First-principles data

We ran r²SCAN + SOC on Hg3BeS4 (space group I-42m) (remark: The undoped crystal's own electrons and holes change the coefficient by 10 μV/K or more up to 10¹⁸ per cm³ at 900 K, and the second set's often at heavier doping and lower temperature too. Those values hang on the gap, and on giving electrons and holes the same relaxation time. r2SCAN usually makes a gap too narrow. HSE06 gives these bands a gap of 1.38 eV) and found that its undoped conductivity over relaxation time (600 K) is 0.0026 ×10¹⁸ per Ω m s and its undoped conductivity over relaxation time (900 K) is 0.064 ×10¹⁸ per Ω m s.